First-principles data

We ran SG4 on BaGaGeF [P4/nmm] and found that its volume of the unit cell is 170.8 Å³, its number of atoms in the cell is 8 and its volume per atom is 21.35 Å³.

When rhombohedral NaNbO₃ [No. 161] is calculated with PET-OMat-S (machine-learned potential), the cell volume V (hexagonal axes) is 377.6 Å³ and the number of formula units Z is 6.

We ran MACE-MPA-0+D3(BJ) (machine-learned potential) on K3ClBr2 [P-3m1] and found that its cell volume V is 203.4 Å³, its number of formula units Z is 1 and its volume per atom is 33.89 Å³.

When tetragonal Ca₂CeIn₉ [No. 139] is calculated with SevenNet-l3i5 (machine-learned potential), the conventional cell volume is 1262 Å³ and the number of formula units Z is 4.

When orthorhombic NaBaPt₂Pb₄ [No. 38] is calculated with r²SCAN, the conventional cell volume (Z = 2) is 434.2 Å³.

When tetragonal RbTiF₅ [No. 139] is calculated with r2SCAN+rVV10, the volume of the conventional unit cell (Z = 4) is 472.4 Å³ and the volume per atom is 16.87 Å³.

When tetragonal V₅S₄ [No. 87] is calculated with GGA-PBE, the unit cell volume (18 atoms) is 254.7 Å³.

We ran HSE on orthorhombic FeCoSi [No. 62] (remark: doubtful: it relaxed to a cell whose proportions differ from the given one's by over 8%) and found that its unit cell volume (Z = 4) is 139.1 Å³.

We ran HSE on Zr2Fe2Al [Immm] and found that its cell volume is 159.6 Å³ and its number of formula units Z is 2.

We ran r²SCAN on tetragonal YZrGe [No. 129] and found that its unit cell volume (6 atoms) is 139.3 Å³ and its volume per atom is 23.22 Å³.

When Ca2HfSe4 [I4/mmm] is calculated with r²SCAN, the conventional cell volume (Z = 2) is 390.6 Å³.

We ran r²SCAN on orthorhombic Li₂Se₂O₇ [No. 62] and found that its conventional cell volume (44 atoms) is 590.0 Å³.

We ran r2SCAN+rVV10 on Hg4SeS3 [Pmn21] and found that its volume of the unit cell (16 atoms) is 422.9 Å³.

When orthorhombic NiFeSb₂O₈ [No. 65] is calculated with SevenNet-0 (machine-learned potential), the conventional cell volume is 276.3 Å³ and the number of atoms in the cell is 24.

When TiTa2NiSi4 [Pmm2] is calculated with GGA-PBEsol, the cell volume is 114.2 Å³ and the number of formula units Z is 1.

We ran MACE-MPA-0+D3(BJ) (machine-learned potential) on Ga5AlSb6 [C222] and found that its conventional cell volume (Z = 2) is 689.5 Å³.